{"compound": "Ba₂Mo₂N₅", "space_group": "C2/m", "method": "r²SCAN", "mean atoms-in-molecules (AIM) charge on Ba [e]": 1.47, "mean atoms-in-molecules (AIM) charge on Mo [e]": 2.11, "mean atoms-in-molecules (AIM) charge on N [e]": -1.43}
{"compound": "Am₂Ge₂O₇", "space_group": "Fd-3m", "method": "r²SCAN", "mean on-site force constant Φ_ii of Am [N/m]": 261, "mean on-site force constant Φ_ii of Ge [N/m]": 325, "mean on-site force constant Φ_ii of O [N/m]": 200}
{"compound": "PuTa₄O₁₂", "space_group": "I4/mmm", "method": "r²SCAN", "E_above_hull [meV per atom]": 54, "cohesive energy [eV per atom]": 7.19, "D_calc [g/cm^3]": 8.30, "ΔH_f (incl. SOC) [eV per atom]": -3.127}
{"compound": "CaCoSiN", "space_group": "P4/nmm", "method": "r²SCAN", "ρ_ph(300 K) along the best-conducting direction (r2SCAN, SOC-corrected where applicable) [uOhm cm]": 43.15}
{"compound": "Ga₇BN₈", "space_group": "Cm", "method": "r²SCAN", "electron effective mass along b [m₀]": 0.23, "effective mass m_n* for electrons 6° away from the c axis [m₀]": 0.24, "CB effective mass m_e* at 6° from the a* direction [m₀]": 0.24}
{"compound": "K₂HOCl(010) surface", "space_group": "P2₁/m", "system": "thickness t = 8.3 Å", "method": "HISS", "calculated minimum vertical band gap [eV]": 5.671}
{"compound": "Sr₃NbAs₃O", "space_group": "Pnma", "method": "r2SCAN+rVV10", "conduction-band density-of-states effective mass [m₀]": 2.1, "300 K effective density of conduction-band states N_C [per cm³]": 7.6e+19, "CB1–CB2 separation [eV]": 0.00, "effective mass of holes [m₀]": 1.0, "hole DOS effective mass [m₀]": 1.6, "effective valence band density of states (300 K) [per cm³]": 5.1e+19}
{"compound": "NaPr(SeO₄)₂", "space_group": "P-1", "method": "r²SCAN", "mean on-site force constant Φ_ii of Na [N/m]": 29, "mean on-site force constant Φ_ii of Pr [N/m]": 198, "mean on-site force constant Φ_ii of Se [N/m]": 963, "mean on-site force constant Φ_ii of O [N/m]": 266}
{"compound": "NaSbO₃/Ba₀.₅Sr₀.₅Ti₀.₂₅Ge₀.₇₅O₃ heterostructure, (001) orientation, at the in-plane lattice constant of SrTiO₃", "method": "a dielectric-dependent hybrid + spin-orbit coupling", "remark": "this method failed a lab check: barrier for electrons", "conduction band lineup (second layer measured from the first layer) [eV]": 1.44}
{"compound": "4H-SiC", "space_group": "P6₃mc", "system": "(Cᵢ–Nᵢ) defect complex", "method": "HSE06", "metastable transition level ε(+/0) measured from the VBM [eV]": 2.81, "metastable transition level ε(+/0) measured down from the CBM [eV]": 0.33, "metastable transition level ε(0/−) measured from the VBM [eV]": 2.50, "metastable transition level ε(0/−) measured down from the CBM [eV]": 0.64}
{"compound": "1L-CaI₂/1L-GaS", "method": "r2SCAN+rVV10 with HSE06 band edges", "conduction band lineup (top layer measured from the bottom layer) [eV]": 1.09}
{"compound": "Zn2TiF8", "space_group": "C2/m", "system": "at 300 K", "method": "r²SCAN", "frequency at 50% cumulative lattice thermal conductivity for 100 nm grains [cm⁻¹]": 66, "frequency at 90% cumulative lattice thermal conductivity for 100 nm grains [cm⁻¹]": 286}